First-principles data

Y3Ni3Bi2Sb (P3m1, No. 156) was studied in r²SCAN, where its unit-cell volume equals 197.5 Å³, its number of atoms in the cell equals 9 and its volume per atom equals 21.95 Å³.
Within SevenNet-0 (machine-learned potential), HfZr2NbO8 (C222, No. 21) is found to have a unit-cell volume (Z = 2) of 346.6 Å³.
Within r²SCAN+D3(BJ)-ATM, ZnCd3Te4 (P3m1) is found to have a unit-cell volume of 264.7 Å³ and a number of atoms in the cell of 8.
Within HSEsol, RhRu5 (Cmmm) is found to have a unit-cell volume (Z = 2) of 156.3 Å³.
Within r²SCAN, RbCdTl2P3 (P42/mmc) is found to have a unit-cell volume of 411.3 Å³ and a number of formula units Z of 2.
PbFe2TiO6 (R3) was studied in SevenNet-l3i5 (machine-learned potential), where its unit-cell volume (hexagonal axes) equals 359.6 Å³ and its number of formula units Z equals 3.
Within GFN1-xTB (tight binding), cubic TiS2 (Fd-3m, No. 227) is found to have a unit-cell volume of 900.6 Å³ and a number of formula units Z of 16.
Within EAM (force field), FeNi7 (Cmmm) is found to have a unit-cell volume (Z = 2) of 175.6 Å³.
Within PBEsol, Al2B2P3Sb (R3m) is found to have a unit-cell volume (hexagonal axes) of 422.5 Å³ and a number of formula units Z of 3.
Within PBEsol, SiGa (I-4m2) is found to have a unit-cell volume of 67.13 Å³, a number of formula units Z of 2 and a volume per atom of 16.78 Å³.
Be4Te3O (P-43m, No. 215) was studied in r²SCAN, where its unit-cell volume (Z = 1) equals 141.8 Å³ and its volume per atom equals 17.72 Å³.
Al5N2As3 (R3m, No. 160) was studied in LDA, where its unit-cell volume (hexagonal axes) equals 513.4 Å³ and its number of atoms in the cell equals 30.
TaTe2 (P63/mmc, No. 194) was studied in LDA, where its unit-cell volume equals 153.8 Å³, its number of atoms in the cell equals 6 and its volume per atom equals 25.63 Å³.
SnSi11 (P1, No. 1) was studied in PET-OMAD-S (machine-learned potential), where its unit-cell volume (Z = 1) equals 252.3 Å³.
Within SevenNet-l3i5 (machine-learned potential), PbGeO3 (Cm, No. 8) is found to have a unit-cell volume (Z = 4) of 322.1 Å³.
Within r²SCAN+rVV10, starkeyite (MgSO4·4H2O) is found to have a unit-cell volume of 609.1 Å³ and a number of atoms in the cell of 72.
Ca3Ag2Al4 (C2/m, No. 12) was studied in r²SCAN, where its unit-cell volume (18 atoms) equals 408.2 Å³.
SiSn (Cm) was studied in PET-OMat-S (machine-learned potential), where its unit-cell volume equals 665.5 Å³ and its number of formula units Z equals 12.
Within PET-MAD-S 1.6 (machine-learned potential), InAlNSb (R3m, No. 160) is found to have a unit-cell volume (hexagonal axes) of 258.6 Å³ and a number of atoms in the cell of 12.
CoAg (R-3m, No. 166) was studied in EAM (force field), where its unit-cell volume (hexagonal axes) equals 85.78 Å³ and its number of atoms in the cell equals 6.
Within r²SCAN, Li2Be2O3 (C2/m, No. 12) is found to have a unit-cell volume (Z = 2) of 112.0 Å³.
Within PBE, HfZrO4 (P-4m2) is found to have a unit-cell volume (6 atoms) of 68.65 Å³.
HfSn3S8 (P-4m2, No. 115) was studied in r²SCAN+D3(BJ), where its unit-cell volume equals 269.4 Å³ and its number of atoms in the cell equals 12.
Within r²SCAN, PrNiSn3 (Cmmm, No. 65) is found to have a unit-cell volume (Z = 4) of 479.2 Å³ and a volume per atom of 23.96 Å³.